Calculated properties

## Zr3BSe2 (space group Fddd)
r2SCAN results
minimum Zr–B interatomic distance: 2.40 Å
minimum Zr–Se interatomic distance: 2.68 Å

## fluorite calcium fluoride, La<sub>Ca</sub>-La<sub>Ca</sub> complex
HSE06 results
ε(2+/+) − E<sub>v</sub>: 7.65 eV
E<sub>c</sub> − ε(2+/+): 1.80 eV
ε(+/0) − E<sub>v</sub>: 7.98 eV
E<sub>c</sub> − ε(+/0): 1.47 eV

## GeHfO<sub>6</sub>Zn<sub>2</sub> (space group R3)
r2SCAN results
remark: doubtful
harmonic average of the effective mass of holes over crystal directions: 3.771 m0

## IrMoV<sub>6</sub> (space group Amm2)
r2SCAN results
shortest V–V distance: 2.56 Å
minimum V–Ir interatomic distance: 2.57 Å
minimum V–Mo interatomic distance: 2.57 Å

## InPd<sub>3</sub>Zn<sub>2</sub> (space group P4/mmm)
r2SCAN results
elastic modulus c<sub>11</sub>: 156 GPa
elastic modulus c<sub>12</sub>: 154 GPa
elastic modulus c<sub>13</sub>: 137 GPa
elastic modulus c<sub>33</sub>: 180 GPa
elastic modulus c<sub>44</sub>: 71.2 GPa
elastic modulus c<sub>66</sub>: 67.3 GPa

## orthorhombic tridymite (silica) (space group C222<sub>1</sub>), uniaxial strain ε = -1% along [100]
PBEsol results
strain-induced change in total energy: 0.493 meV atom⁻¹
uniaxial tensile stress (negative in compression): -0.549 GPa

## Pt(001)/ZnO(10−10) stack
r2SCAN+rVV10 results
remark: this method failed a lab check: a work of adhesion's change between two substrates
work of separation (WoS): 2.04 J m-2
metal–substrate work of adhesion W<sub>a</sub> (not exceeding 2σ_metal): 2.04 J m-2
contact angle (CA): 101 °

## B<sub>2</sub>CaMnO<sub>5</sub> (space group P2<sub>1</sub>/c)
r2SCAN+U results
elastic shear modulus: 45.1 GPa
modulus of elasticity: 118 GPa
Poisson's ratio: 0.31
density: 3.34 g/cm³
bulk modulus under hydrostatic loading: 102 GPa
A<sub>U</sub>: 0.49

## Ca<sub>3</sub>Cu<sub>2</sub>O<sub>6</sub>Sr (space group Cm)
r2SCAN results
E<sub>form</sub>: -2.38 eV per atom

## amorphous Co<sub>65</sub>B<sub>15</sub>Hf<sub>14</sub>Cr<sub>6</sub>
r2SCAN results
remark: a learned potential made the glass; this method failed its lab check
κ<sub>lat</sub> at T = 300 K: 0.66 W/m·K

## CaCrO<sub>12</sub>P<sub>3</sub>Ti (space group R3c), 300 K
r2SCAN+U results
50% quantile of the κ<sub>L</sub>-weighted phonon frequency distribution for a 100 nm grain size: 108 cm^-1
90% quantile of the κ<sub>L</sub>-weighted phonon frequency distribution for a 100 nm grain size: 309 cm^-1

## C<sub>4</sub>H<sub>6</sub>O<sub>4</sub> (space group P2<sub>1</sub>/c)
HSE06 results
calculated smallest direct gap: 7.03 eV
calculated SOC-corrected band gap: 7.03 eV

## CCo<sub>2</sub>RuY (space group P4/mmm)
r2SCAN results
d(log moment)/d(log volume): 3.18
bulk modulus under hydrostatic loading: 172 GPa

## La8CoNiRu2 (space group P2/m)
r2SCAN results
minimum La–Co interatomic distance: 2.73 Å
minimum La–Ni interatomic distance: 2.81 Å
minimum La–Ru interatomic distance: 2.81 Å

## Mn<sub>2</sub>NRh (space group R-3m)
r2SCAN results
ρλ along the worst axis: 14.6 ×10⁻¹⁶ Ω m²

## Pt2CoGa (space group I4/mmm)
r2SCAN results
elastic shear modulus: 81.3 GPa
modulus of elasticity: 216 GPa
Poisson's ratio: 0.33
density: 15.4 g/cm³
bulk modulus under hydrostatic loading: 213 GPa
A<sub>U</sub>: 0.50

## InLiO<sub>8</sub>Rh<sub>4</sub> (space group F-43m)
r2SCAN with spin–orbit coupling results
remark: The undoped crystal's own electrons and holes change the coefficient by 10 μV/K or more up to 10¹⁸ per cm³ at 600 K and up to 10²⁰ at 900 K, and the second set's often at heavier doping and lower temperature too. Those values, of which some even have their sign reversed, hang on the gap, and on giving electrons and holes the same relaxation time. r2SCAN usually makes a gap too narrow. HSE06 gives these bands a gap of 2.36 eV
undoped thermopower S at 600 K with relaxation time inversely proportional to the DOS: -786 μV/K
undoped thermopower S at 900 K with relaxation time inversely proportional to the DOS: -520 μV/K

## BeS<sub>4</sub>Zn<sub>3</sub> (space group R3m), neutral V<sub>Zn</sub>
r2SCAN results
total magnetic moment change ΔM upon vacancy formation: 0.00 μ_B

## AlGe<sub>5</sub>MnMo<sub>2</sub> (space group C2)
PBEsol results
calculated electronic band gap: 0.00 eV

## Al(111)–single-layer arsenene interface
r2SCAN+rVV10 results
unrelaxed separation energy per unit area: 0.512 J m-2
height of the monolayer above the substrate surface: 2.667 Å
work function Φ of the contact: 4.081 eV

## P<sub>2</sub>Se<sub>6</sub>Ti (space group R3), 300 K
r2SCAN+rVV10 results
median group speed of heat-carrying modes in the direction of best heat conduction: 1.7 km/s
median lifetime of heat-carrying phonons along the direction of highest thermal conductivity: 21 ps

## Al<sub>2</sub>AsInSb<sub>2</sub> (space group P3m1)
HSE06 results
lowest optical phonon frequency at Γ (imaginary shown as negative): 41.07 cm^-1

## GeN<sub>2</sub>SSi (space group P-1)
PET-MAD, harmonic, on a structure that the potential relaxed and DFT didn't results
lowest Γ-point optical phonon frequency from a machine-learned potential (negative if imaginary): 16 cm^-1
highest Γ-point phonon frequency without LO-TO splitting (machine-learning potential): 1147 cm^-1
minimum phonon frequency over cell-doubling q-points with a machine-learned interatomic potential (negative values denote imaginary frequencies): 5 cm^-1
most negative phonon frequency (MLIP, 0 if no imaginary modes): 0 cm^-1
maximum phonon frequency (machine-learning potential): 1147 cm^-1
first moment of the normalised phonon DOS from a machine-learned potential: 465 cm^-1

## cesium hexafluororhenate(IV) (space group P-3m1)
r2SCAN results
cell volume per atom: 18.9 A^3/atom